LaIrP in I41md, #109 | r2SCAN+SOC | average volume per atom: 21 Å^3/atom
SrMg2Bi2 in P-3m1, #164, H interstitial | r2SCAN+rVV10 with HSE06 band edges | transition level (+1/-1) above Ev: 0.20 eV | transition level (+1/-1) below Ec: 0.93 eV
W5N6 in P63/mcm, #193 | r2SCAN | D(EF) with spin-orbit interaction: 0.07 per eV per atom | cohesive energy including spin-orbit coupling: 6.55 eV per atom
Sr2PdAl3 in R-3m, #166 | r2SCAN | free-carrier plasma frequency: 4.75 eV | RMS Fermi velocity: 6.16 ×10⁵ m/s | ρ0 × λ: 14.4 ×10⁻¹⁶ Ω m² | smallest principal plasma frequency: 4.43 eV | maximum plasma frequency: 4.90 eV | resistivity–mean free path product along the best axis: 13.7 ×10⁻¹⁶ Ω m²
Pt2Ag7Au2 in C2/m, #12 | r2SCAN | free-carrier plasma frequency: 5.16 eV | RMS Fermi velocity: 7.93 ×10⁵ m/s | ρ0 × λ: 15.3 ×10⁻¹⁶ Ω m² | smallest principal plasma frequency: 4.77 eV | maximum plasma frequency: 5.56 eV | resistivity–mean free path product along the best axis: 13.2 ×10⁻¹⁶ Ω m²
Fe3Al2Ge3 in P-1, #2 | r2SCAN | Fe-3d N(EF) per eV per Fe atom: 0.15 | Al-3p N(EF) per eV per Al atom: 0.033 | Ge-4s N(EF) per eV per Ge atom: 0.004 | Ge-4p N(EF) per eV per Ge atom: 0.035
Ca(SH)Cl in C2/m, #12 | r2SCAN+rVV10 | hole effective mass along the b axis: 0.83 mₑ | mh* (13° from c): 28 mₑ
Ba2SeO5 in I4mm, #107, conduction-band electrons | r2SCAN + spin-orbit coupling | 900 K Seebeck coefficient when doped to 1e+18 carriers per cubic centimeter: -589 μV K⁻¹ | 900 K Seebeck coefficient when doped to 1e+19 carriers per cubic centimeter: -392 μV K⁻¹ | 900 K Seebeck coefficient when doped to 1e+20 carriers per cubic centimeter: -204 μV K⁻¹ | 900 K Seebeck coefficient when doped to 1e+21 carriers per cubic centimeter: -69 μV K⁻¹
SrLu2S4 in Pnma | r2SCAN | electron DOS effective mass: 0.55 mₑ | effective density of states at the conduction band edge at room temperature: 1e+19 per cm³ | energy of the next conduction band above the lowest one: 0.34 eV | mh*: 0.87 mₑ | density-of-states mass md* for holes: 1.3 mₑ | effective density of states in the valence band at room temperature: 3.9e+19 per cm³
largely disordered CdTl on amorphous HfO2 with 7 O/nm² between them | r2SCAN with HSE06 band edges (remark: a learned potential made the glass; doubtful) | ΦBp: 2.898 eV
La2ScAlO6 in P21/c, #14, Zr-for-La substitution | r2SCAN with HSE06 band edges | 300 K emission peak width (FWHM) for capture of a VBM hole by the 0 charge state: 0.64 eV
Mg2Ag2Sn in P4/mbm, #127 | r2SCAN | bulk modulus K: 64 GPa
Ti5NbC3 in P31m | HSE06 | average volume per atom: 13 Å^3/atom
Co(SO4)2 in C2/m, #12 | r2SCAN+U+rVV10 | effective mass of electrons at an angle of 11° to [101]: 8.2 mₑ | electron effective mass along b: 31 mₑ | effective mass of electrons at an angle of 28° to [10−1]: 41 mₑ
Fe23O25 in P-1 | r2SCAN+U shifted to the HSE06 gap | calculated optical absorption onset relative to Eg: 0.09 eV | energy at which direct absorption first reaches 10 per micrometre: 1.85 eV | α_direct at λ = 589 nm: 7.6 per μm | ideal solar cell efficiency η (thickness L = 0.5 μm, direct absorption): 28.7 %
Mg2GaAl3O8 in R3m, #160 | GW (G0W0@r2SCAN) | calculated minimum vertical band gap: 6.615 eV
CaFeGaO4 in Cmcm, #63, neutral Li interstitial, 28-atom supercell, elemental reference states | r2SCAN | formation energy E_f: -0.8 eV
KNaCe2Br8 in P2/m, #10 | r2SCAN+U shifted to the HSE06 gap | energy at which direct absorption first reaches 1 per micrometre: 5.83 eV | calculated optical absorption onset relative to Eg: 1.17 eV | energy at which direct absorption first reaches 10 per micrometre: 6.76 eV | α_direct at λ = 589 nm: 0.00 per μm | ideal solar cell efficiency η (thickness L = 0.5 μm, direct absorption): 0.0 %
CrAg7 in Fm-3m, #225 | r2SCAN | bare intraband plasma frequency ħω_p: 6.45 eV | plasmonic figure of merit −ε′/ε″ at 633 nm: 1.7 | solar-weighted absorptance of an optically thick sample: 19 % | VLT (10 nm film): 38 % | average imaginary part of the interband relative permittivity (800–2500 nm): 39
Sr2Ir4InSn3 in P-4m2, #115 | r2SCAN | average volume per atom: 22 Å^3/atom
NaSrMnBr5 in C2/c, #15 | r2SCAN+U+rVV10 | effective mass of electrons: 0.42 mₑ
Cu2SiSe1.125S1.875 in Cc, #9, statistically disordered mixed crystal | HSE06 | calculated band gap with SOC: 1.98 eV | calculated band gap bowing parameter: 0.33 eV
NbIrCuIn in F-43m, #216 | r2SCAN + spin-orbit coupling | valence-band spin splitting: 0.00 meV | valence-band spin-splitting coefficient α: 0.09 eV Å | spin-orbit-induced spin splitting in the conduction band: 12 meV | spin-splitting coefficient α for conduction electrons: 0.19 eV Å
tetragonal Sn(101) on top of C-type Dy2O3(110) | r2SCAN+rVV10 | d_min (film–substrate): 2.16 angstrom | interface dipole (ID): 1.93 eV